{"compound": "SrLaInO4", "space_group": "Pca21, orthorhombic", "system": "F_{O}, site 4a at 0.17 0.78 0.08", "method": "r²SCAN with HSE06 band edges", "remark": "further charges may be stable", "E(+/-) - E_VBM [eV]": 3.69, "E_CBM - E(+/-) [eV]": 0.62}
{"compound": "AlF3", "space_group": "P4/nmm", "system": "Si on Al's site, site 2c at 0.25 0.25 0.09", "method": "r²SCAN with HSE06 band edges", "E(+/-) - E_VBM [eV]": 7.94, "E_CBM - E(+/-) [eV]": 2.09}
{"compound": "wurtzite AlN", "space_group": "P63mc", "system": "S on N's site next to Sc on Al's site", "method": "PBE0", "E(+/0) - E_VBM [eV]": 5.27}
{"compound": "RbTmO2", "space_group": "R-3m", "system": "Zr on Tm's site", "method": "DD-RSH-CAM", "remark": "further charges may be stable; 4f levels left out", "E(+/0) - E_VBM [eV]": 6.16, "E_CBM - E(+/0) [eV]": 0.65}
{"compound": "CdZn3S4", "space_group": "P-43m, cubic", "system": "S_{Zn}", "method": "r²SCAN with HSE06 band edges", "E(-/2-) - E_VBM [eV]": 2.23, "E_CBM - E(-/2-) [eV]": 0.71}
{"compound": "HgZnS2", "space_group": "Pmn21", "system": "interstitial H", "method": "r²SCAN with HSE06 band edges", "E(+/0) - E_VBM [eV]": 1.48, "E_CBM - E(+/0) [eV]": 0.01}
{"compound": "Rb5LiO2Te", "space_group": "P4/mmm", "system": "O vacancy", "method": "r²SCAN+rVV10 with HSE06 band edges", "remark": "further charges may be stable", "E(2+/+) - E_VBM [eV]": 0.09, "E_CBM - E(2+/+) [eV]": 1.87, "E(+/0) - E_VBM [eV]": 1.34, "E_CBM - E(+/0) [eV]": 0.61}
{"compound": "a-TiO (atomic ratio Ti:O = 33.3:66.7)", "system": "Os_{Ti}, mean over sites", "method": "DFT-HSE06", "remark": "this method failed its lab check; a learned potential made the glass", "E(-/2-) - E_VBM [eV]": 3.52, "E_CBM - E(-/2-) [eV]": 0.72, "E(0/2-) - E_VBM [eV]": 3.40, "E_CBM - E(0/2-) [eV]": 0.84}
{"compound": "BaGa2Ge2O8", "space_group": "P21/c", "system": "Ga on Ge's site, site 4e at 0.06 0.08 0.74", "method": "DD-RSH-CAM", "remark": "further charges may be stable", "E(0/-) - E_VBM [eV]": 3.42, "E_CBM - E(0/-) [eV]": 4.39}
{"compound": "BaAl(BO3)F2", "space_group": "P-62c, hexagonal", "system": "O_{F}", "method": "DFT-HSE06", "E(+/0) - E_VBM [eV]": 1.80, "E_CBM - E(+/0) [eV]": 6.50, "E(0/-) - E_VBM [eV]": 2.89, "E_CBM - E(0/-) [eV]": 5.41}
{"compound": "Sr3B2S6", "space_group": "C2/c, monoclinic", "system": "N_{S}, site 8f at 0.07 0.2 0.93", "method": "DFT-HSE06", "E(+/0) - E_VBM [eV]": 1.05, "E_CBM - E(+/0) [eV]": 2.25, "E(0/-) - E_VBM [eV]": 1.28, "E_CBM - E(0/-) [eV]": 2.02}
{"compound": "AgCd2InS4", "space_group": "I-42m, tetragonal", "system": "N_{S}", "method": "DD-RSH-CAM", "E(0/-) - E_VBM [eV]": 1.08, "E_CBM - E(0/-) [eV]": 1.22}
{"compound": "delafossite CuScO2", "space_group": "R-3m, rhombohedral", "system": "F_{O}", "method": "r²SCAN with HSE06 band edges", "E(+/0) - E_VBM [eV]": 2.64, "E_CBM - E(+/0) [eV]": 0.96, "E(0/-) - E_VBM [eV]": 2.66, "E_CBM - E(0/-) [eV]": 0.94}
{"compound": "bixbyite In2O3", "system": "F_{O}–Mg_{In} center", "method": "DFT-HSE06", "E(+/0) - E_VBM [eV]": 0.36, "E_CBM - E(+/0) [eV]": 2.24}
{"compound": "a-TaO (atomic ratio Ta:O = 28.6:71.4)", "system": "Ti_{Ta}, mean over sites", "method": "DFT-r2SCAN", "remark": "the same calculation in HSE06 failed its lab check; a learned potential made the glass", "E(0/-) - E_VBM [eV]": 0.34, "E(-/2-) - E_VBM [eV]": 3.74, "E(2-/3-) - E_VBM [eV]": 3.96, "E(-/3-) - E_VBM [eV]": 3.85}
{"compound": "MgZnSe2", "space_group": "R3m", "system": "Nd on Zn's site", "method": "r²SCAN+rVV10 with HSE06 band edges", "remark": "4f levels left out", "E(+/0) - E_VBM [eV]": 2.73, "E_CBM - E(+/0) [eV]": 0.04}
{"compound": "MgHg2Se3", "space_group": "Imm2, orthorhombic", "system": "Al_{Mg}", "method": "DFT-HSE06", "E(+/0) - E_VBM [eV]": 0.97, "E_CBM - E(+/0) [eV]": 0.00}
{"compound": "PrErH2Cl4", "space_group": "P-6m2, hexagonal", "system": "V_{H}, site 1f at 2/3 1/3 0.5", "method": "DFT-HSE06", "remark": "further charges may be stable; 4f levels left out", "E(+/0) - E_VBM [eV]": 3.51, "E_CBM - E(+/0) [eV]": 1.48, "E(0/-) - E_VBM [eV]": 4.94, "E_CBM - E(0/-) [eV]": 0.06}
{"compound": "monoclinic HfO2", "space_group": "P21/c", "system": "C on O's site next to Sr on Hf's site", "method": "DFT-HSE06", "remark": "the host may rearrange around C_O–Sr_Hf(+1)", "E(2+/+) - E_VBM [eV]": 3.23, "E_CBM - E(2+/+) [eV]": 2.45, "E(+/-) - E_VBM [eV]": 3.31, "E_CBM - E(+/-) [eV]": 2.37}
{"compound": "1T-HfS2", "system": "Mo_{Hf}", "method": "DFT-HSE06", "E(+/0) - E_VBM [eV]": 0.31, "E_CBM - E(+/0) [eV]": 1.57}
{"compound": "fibrous red P", "space_group": "P-1", "system": "S on P's site, site 2i at 0.29 0.37 0.33", "method": "r²SCAN+rVV10 with HSE06 band edges", "E(+/0) - E_VBM [eV]": 0.78, "E_CBM - E(+/0) [eV]": 1.56, "E(0/-) - E_VBM [eV]": 1.74, "E_CBM - E(0/-) [eV]": 0.61}
{"compound": "Ba3P6O6N8", "space_group": "P-3, trigonal", "system": "V_{N}, site 6g at 0.02 0.33 0.4", "method": "DD-RSH-CAM", "remark": "further charges may be stable", "E(+/-) - E_VBM [eV]": 3.84, "E_CBM - E(+/-) [eV]": 3.59, "E(-/2-) - E_VBM [eV]": 5.45, "E_CBM - E(-/2-) [eV]": 1.98, "E(2-/3-) - E_VBM [eV]": 6.02, "E_CBM - E(2-/3-) [eV]": 1.41}
{"compound": "Na6MgS4", "space_group": "P63mc", "system": "Li on Mg's site", "method": "r²SCAN with HSE06 band edges", "E(0/-) - E_VBM [eV]": 1.23, "E_CBM - E(0/-) [eV]": 2.33}
{"compound": "ZnBeTe2", "space_group": "Pmn21, orthorhombic", "system": "H_{i}", "method": "DFT-HSE06", "E(+/-) - E_VBM [eV]": 0.48, "E_CBM - E(+/-) [eV]": 2.09}
{"compound": "α-quartz SiO2", "space_group": "P3221, trigonal", "system": "V_{O}", "method": "PBE0", "remark": "at or just beyond a band edge in HSE06", "E(-/2-) - E_VBM [eV]": 8.53, "E_CBM - E(-/2-) [eV]": 0.02}
{"compound": "BaZnAsF", "space_group": "P4/nmm, tetragonal", "system": "V_{As}", "method": "r²SCAN with HSE06 band edges", "E(+/0) - E_VBM [eV]": 0.97, "E_CBM - E(+/0) [eV]": 0.03}
{"compound": "Li2HfF6", "space_group": "P-31m, trigonal", "system": "S_{F}", "method": "DD-RSH-CAM", "remark": "further charges may be stable", "E(3+/2+) - E_VBM [eV]": 5.93, "E_CBM - E(3+/2+) [eV]": 8.19, "E(2+/+) - E_VBM [eV]": 5.94, "E_CBM - E(2+/+) [eV]": 8.18, "E(+/0) - E_VBM [eV]": 7.05, "E_CBM - E(+/0) [eV]": 7.07}
{"compound": "Al17O21N3", "space_group": "P1", "system": "N vacancy, site 1a at 0.86 0.09 0.84", "method": "DFT-HSE06", "remark": "further charges may be stable", "E(0/-) - E_VBM [eV]": 5.57, "E_CBM - E(0/-) [eV]": 0.29}
{"compound": "InSiSe3", "space_group": "C2/m, monoclinic", "system": "F_{Se}, site 4i at 0.31 0 0.39", "method": "r²SCAN+rVV10 with HSE06 band edges", "E(+/0) - E_VBM [eV]": 1.23, "E_CBM - E(+/0) [eV]": 0.02, "E(0/-) - E_VBM [eV]": 1.24, "E_CBM - E(0/-) [eV]": 0.02}
{"compound": "HfZrO4", "space_group": "Pc, monoclinic", "system": "W_{Hf}, an ordered alloy", "method": "DFT-HSE06", "remark": "some electrons of W_Hf(-3) may be the host's own; some electrons of W_Hf(-4) may be the host's own", "E(3-/4-) - E_VBM [eV]": 5.36, "E_CBM - E(3-/4-) [eV]": 0.22}
{"compound": "Ga2GeO5", "space_group": "Cmcm", "system": "interstitial H", "method": "r²SCAN with HSE06 band edges", "E(+/-) - E_VBM [eV]": 4.34, "E_CBM - E(+/-) [eV]": 0.21}
{"compound": "BaMg3(CO3)4", "space_group": "R32, rhombohedral", "system": "V_{Mg}", "method": "DFT-HSE06", "E(-/2-) - E_VBM [eV]": 1.35, "E_CBM - E(-/2-) [eV]": 5.47}